Computed values

Task: estimate the r2SCAN result for the (010) surface of Y5Pd2In4 (Pbam) (ending in half a plane of Y over In and Y).
Answer: work function φ 3.47 eV

Task: estimate the r2SCAN result for the CdNi4Yb (100) surface (F-43m) (Cd termination above 2 Ni).
Answer: work function φ 4.27 eV

Q: What does HSE06 give for the Zn2YGe2 (001) surface (Cmcm) (slab thickness = 6.0 Å)?
A: The work function φ is 4.25 eV.

Task: estimate the LDA result for the (010) surface of Ca3Ag2Ge4 (C2/m) (8.7 Å film).
Answer: work function φ 3.81 eV

Q: What does r2SCAN give for the Pt2LaB2C (001) surface (I4/mmm) (LaC termination above B)?
A: The work function φ is 2.33 eV.

Task: estimate the r2SCAN result for the (100) surface of HfCuSiAs (P4/nmm) (3.6 Å film).
Answer: work function φ 4.78 eV

Q: What does r2SCAN give for the Zr4Si3Sb5 (001) surface (P-42m)?
A: The work function φ is 4.95 eV.

Q: What does PBEsol give for a S_I center (2-fold site) in a sheet of PdTeI2 (12.5% S-doped) (remark: doubtful)?
A: The work function φ is 5.71 eV.

Task: estimate the HISS+SOC result for the Zr2Sc2N3 (001) surface (C2/m) (slab thickness = 5.4 Å).
Answer: work function φ 3.41 eV

Task: estimate the r2SCAN result for the (100) surface of Co3CdN (Pm-3m) (ending in Co2N over CoCd).
Answer: work function φ 4.25 eV

Q: What does r2SCAN give for the Al4NiEr (010) surface (Cmcm) (ISPIN = 1)?
A: The work function φ is 4.12 eV.

Q: What does r2SCAN give for the CuNi3 (20-1) surface (C2/m) (Ni termination above Ni and Ni)?
A: The work function φ is 4.63 eV.

Q: What does r2SCAN give for the Al3Co2Fe3 (0001) surface (R3m) (Fe termination above Al, Co and Fe)?
A: The work function φ is 3.75 eV.

Task: estimate the r2SCAN result for the Ga4Pr9 (110) surface (I4/m) (Ga termination above Pr and Pr).
Answer: work function φ 3.00 eV

Task: estimate the WC result for the (110) surface of MgSc2Co (P4/mmm) (6.6 Å film).
Answer: work function φ 3.01 eV

Q: What does r2SCAN give for the Mo3Y2Ge4 (011) surface (Pnma)?
A: The work function φ is 3.76 eV.

Task: estimate the r2SCAN result for the Cr3Ti2HfGe3 (011) surface (Pnma).
Answer: work function φ 4.18 eV

Task: estimate the r2SCAN result for the Al6Fe5 (001) surface (Immm) (Fe termination above 2 Al).
Answer: work function φ 4.41 eV

Q: What does HSE06 give for the ZrVCN (11-20) surface (R-3m) (slab thickness = 4.6 Å)?
A: The work function φ is 3.32 eV.

Q: What does r2SCAN give for the Pt4Ni7Te (001) surface (I4/mmm)?
A: The work function φ is 4.38 eV.

Task: estimate the r2SCAN result for the MgCa14Ba (011) surface (Amm2) (BaCa3 termination above 4 Ca).
Answer: work function φ 2.67 eV

Q: What does HSE06 give for the Zr2Y3CaN6 (100) surface (C2/m) (slab thickness = 7.1 Å)?
A: The work function φ is 2.05 eV.

Task: estimate the r2SCAN result for the AlGd2Ge2 (100) surface (C2/c) (half a layer of Al termination above Ge).
Answer: work function φ 3.92 eV

Task: estimate the r2SCAN result for the Co2FeMn (110) surface (Fm-3m).
Answer: work function φ 4.71 eV